DFT results

CsKPa2Se6 [P-6m2]
functional: r²SCAN+rVV10
unit cell volume: 345.5 Å³
number of formula units Z: 1

wurtzite zinc telluride
functional: r²SCAN+rVV10
cell volume: 112.5 Å³
number of formula units Z: 2
volume per atom: 28.12 Å³

Fr2RbAsI6 [Fm-3m]
functional: r²SCAN+rVV10
unit cell volume (Z = 4): 1922 Å³
volume per atom: 48.04 Å³

NiAs-type MgTe [P63/mmc]
functional: HSEsol
volume of the unit cell (Z = 2): 102.4 Å³
volume per atom: 25.60 Å³

TiWC2 [R-3m]
functional: r²SCAN+rVV10
conventional cell volume (hexagonal axes, 12 atoms): 121.7 Å³

CsDyBeTe3 [Cmcm]
functional: HSE06 hybrid DFT
conventional cell volume (24 atoms): 858.5 Å³
volume per atom: 35.77 Å³

AlNbRu4Co2 [Pmm2]
functional: DFT (PBEsol)
cell volume V: 104.4 Å³
number of formula units Z: 1

Al2B [I4/m]
functional: r2SCAN meta-GGA
unit cell volume: 143.2 Å³
number of formula units Z: 4
volume per atom: 11.93 Å³

BeZn3Se4 [R3m]
functional: r²SCAN+rVV10
volume of the unit cell (hexagonal axes): 506.4 Å³
number of atoms in the cell: 24

CsPd3PtTe2 [Amm2]
functional: r2SCAN meta-GGA
volume of the conventional unit cell: 354.2 Å³
number of formula units Z: 2

tripotassium nonachloroditungstate [P63/m]
functional: r2SCAN meta-GGA
volume of the unit cell: 732.5 Å³
number of formula units Z: 2
volume per atom: 26.16 Å³

Mg3AlB8 [P6/mmm]
functional: DFT (PBEsol)
unit cell volume: 110.3 Å³
number of atoms in the cell: 12
volume per atom: 9.192 Å³

Sn3Pb3C4Ge2 [Cm]
functional: PET-MAD-S 1.6 (machine-learned potential)
volume of the conventional unit cell (Z = 2): 503.4 Å³

TiPt6Sb [R-3m]
functional: r2SCAN meta-GGA
volume of the conventional unit cell (hexagonal axes, Z = 6): 762.7 Å³
volume per atom: 15.89 Å³

Na3Pb2 [C2/m]
functional: DFT-LDA
volume of the conventional unit cell: 284.7 Å³
number of formula units Z: 2

TaSi7C4Ge4 [P3m1]
functional: rev-vdW-DF2
volume of the unit cell: 238.4 Å³
number of atoms in the cell: 16
volume per atom: 14.90 Å³

Co4Pt3Ni [Immm]
functional: r2SCAN meta-GGA
unit-cell volume: 203.0 Å³
number of formula units Z: 2

alpha-samarium metal
functional: RPBE
unit cell volume (hexagonal axes): 319.6 Å³
number of atoms in the cell: 9
volume per atom: 35.51 Å³

orthorhombic SiS2 [Ibam]
functional: r²SCAN0
cell volume: 318.7 Å³
number of formula units Z: 4
volume per atom: 26.56 Å³

CoPd [P21/m]
functional: EAM (force field)
unit-cell volume: 52.54 Å³
number of atoms in the cell: 4

Cu3AgBi2O6 [P21/c]
functional: HSE06 hybrid DFT
unit cell volume: 335.0 Å³
number of formula units Z: 2
volume per atom: 13.96 Å³

BaPbSn2O6 [Amm2]
functional: optB88-vdW
volume of the unit cell (20 atoms): 293.9 Å³

BaTcO3 [Pm-3m]
functional: r2SCAN meta-GGA
cell volume V: 65.85 Å³
number of atoms in the cell: 5

dichlorodioxomolybdenum(VI) [Pmc21]
functional: rVV10
conventional cell volume: 242.6 Å³
number of atoms in the cell: 10

ZnTlAlSe3Te [P1]
functional: r2SCAN meta-GGA
cell volume: 195.6 Å³
number of formula units Z: 1

Pt5InPb [P4/mmm]
functional: PET-OMat-S (machine-learned potential)
unit cell volume (7 atoms): 130.3 Å³

MnAlSn [P4/nmm]
functional: DFT (PBEsol)
volume of the unit cell: 101.1 Å³
number of formula units Z: 2

defect chalcopyrite cadmium selenogallate [I-4]
functional: DFT-LDA
cell volume V: 343.8 Å³
number of atoms in the cell: 14

MgZnGa [F-43m]
functional: HSE06 hybrid DFT
conventional cell volume (12 atoms): 232.9 Å³

indium metal [Im-3m]
functional: LAK
unit cell volume (2 atoms): 58.95 Å³
volume per atom: 29.48 Å³

wurtzite MgO [P63mc]
functional: MACE-MPA-0 (machine-learned potential)
unit cell volume: 48.44 Å³
number of atoms in the cell: 4
volume per atom: 12.11 Å³

ordered Cd3Sb1.5As0.5 [R-3m]
functional: MACE-MPA-0 (machine-learned potential)
conventional cell volume (hexagonal axes): 922.1 Å³
number of atoms in the cell: 30
volume per atom: 30.74 Å³